Calculated properties

the niobium telluride NbTe5 (space group Cmcm) (NM calculation) was studied in r²SCAN+rVV10, where its density equals 6.33 g/cm³, its cohesive energy equals 3.47 eV/atom and its states at Fermi level equals 0.396 per eV per atom.

the potassium sodium vanadium iodide K2NaVI6 (space group R-3) was studied in hybrid DFT (HSE06), where its calculated band gap equals 1.79 eV.